Within HSEsol, α-BaZn2As2 in Pnma, #62 is found to have a calculated minimum vertical gap between the valence and conduction bands of 0.68 eV, a mass density of 6.16 g/cm^3 and a decomposition energy (negative if stable) of -116 meV/atom. SrGe2Se3 in P-3m1, #164 was studied in HSE06, where its calculated minimum vertical gap between the valence and conduction bands equals 1.28 eV. ordered K0.5Na0.5N3 in P4/mcc, #124 was studied in r²SCAN, where its calculated minimum vertical gap between the valence and conduction bands equals 4.39 eV. Si2O3ClF in Pc, #7 was studied in HSE06, where its calculated minimum vertical gap between the valence and conduction bands equals 7.47 eV.